Computed values

With r2SCAN, we obtain for Ge1 Pd1 Sc1 (space group Pnma, orthorhombic) a field gradient Vzz (Sc) of -0.67 ×10²¹ V/m², a field gradient's asymmetry (Sc) of 0.92, a quadrupole coupling size (Sc) of 3.56 MHz, a highest NQR line (Sc) of 0.695 MHz, a field gradient Vzz (Pd) of 3.01 ×10²¹ V/m² and a field gradient's asymmetry (Pd) of 0.78.
With r2SCAN+rVV10, we obtain for C7H10Al3FNO12P3 (space group P-1, triclinic) a field gradient Vzz (N) of -1.40 ×10²¹ V/m², a field gradient's asymmetry (N) of 0.50, a quadrupole coupling size (N) of 0.693 MHz, a highest NQR line (N) of 0.605 MHz, a field gradient Vzz (F) of -6.87 ×10²¹ V/m² and a field gradient's asymmetry (F) of 0.57.
Calculations on Ni2 Si3 Zr3 (space group Cmcm, orthorhombic) with r2SCAN yield a field gradient Vzz (Ni) of 1.58 ×10²¹ V/m², a field gradient's asymmetry (Ni) of 0.09, a quadrupole coupling size (Ni) of 6.19 MHz and a highest NQR line (Ni) of 3.10 MHz.
With r2SCAN, we obtain for Au2 Ga2 Hf1 Zr1 (space group P-6m2, hexagonal) a field gradient Vzz (Hf) of -17.9 ×10²¹ V/m², a field gradient's asymmetry (Hf) of 0.00, a quadrupole coupling size (Hf) of 1462 MHz, a highest NQR line (Hf) of 313 MHz, a field gradient Vzz (Zr) of -4.96 ×10²¹ V/m² and a field gradient's asymmetry (Zr) of 0.00.
Calculations on Ge1 Mg2 Sc1 (space group P4/mmm, tetragonal) with r2SCAN yield a field gradient Vzz (Sc) of 0.11 ×10²¹ V/m², a field gradient's asymmetry (Sc) of 0.00, a quadrupole coupling size (Sc) of 0.577 MHz, a highest NQR line (Sc) of 0.124 MHz, a field gradient Vzz (Mg) of -1.39 ×10²¹ V/m² and a field gradient's asymmetry (Mg) of 0.51.
With r2SCAN, we obtain for Ir6 Ni5 W1 (space group Immm, orthorhombic) a field gradient Vzz (W) of -5.73 ×10²¹ V/m² and a field gradient's asymmetry (W) of 0.38.
Calculations on Cr1 Pd6 Sn1 (space group P4/mmm, tetragonal) with r2SCAN yield a field gradient Vzz (Cr) of -0.04 ×10²¹ V/m², a field gradient's asymmetry (Cr) of 0.00, a quadrupole coupling size (Cr) of 0.145 MHz, a highest NQR line (Cr) of 0.073 MHz, a field gradient Vzz (Sn) of -0.81 ×10²¹ V/m² and a field gradient's asymmetry (Sn) of 0.00.
Calculations on Pd9 Sn2 Ta1 (space group P4/mmm, tetragonal) with r2SCAN yield a field gradient Vzz (Ta) of 1.13 ×10²¹ V/m², a field gradient's asymmetry (Ta) of 0.00, a quadrupole coupling size (Ta) of 86.3 MHz, a highest NQR line (Ta) of 18.5 MHz, a field gradient Vzz (Sn) of 0.59 ×10²¹ V/m² and a field gradient's asymmetry (Sn) of 0.00.
Calculations on F1 N1 Zn2 (space group Pna2_1, orthorhombic) with r2SCAN yield a field gradient Vzz (N) of -0.87 ×10²¹ V/m², a field gradient's asymmetry (N) of 0.56, a quadrupole coupling size (N) of 0.430 MHz, a highest NQR line (N) of 0.383 MHz, a field gradient Vzz (F) of 6.46 ×10²¹ V/m² and a field gradient's asymmetry (F) of 0.52.
With r2SCAN, we obtain for C1 Cr2 Fe1 (space group Pnma, orthorhombic) a field gradient Vzz (C) of -0.87 ×10²¹ V/m² and a field gradient's asymmetry (C) of 0.75.
With r2SCAN+rVV10, we obtain for C6H4BF3N2Se (space group P-1) a field gradient Vzz (B) of 0.28 ×10²¹ V/m², a field gradient's asymmetry (B) of 0.18, a quadrupole coupling size (B) of 0.276 MHz, a highest NQR line (B) of 0.139 MHz, a field gradient Vzz (Se) of 48.1 ×10²¹ V/m² and a field gradient's asymmetry (Se) of 0.67.
Calculations on Ag7 Mg2 Zn2 (space group Imm2, orthorhombic) with r2SCAN yield a field gradient Vzz (Mg) of -1.02 ×10²¹ V/m², a field gradient's asymmetry (Mg) of 0.89, a quadrupole coupling size (Mg) of 4.88 MHz and a highest NQR line (Mg) of 1.32 MHz.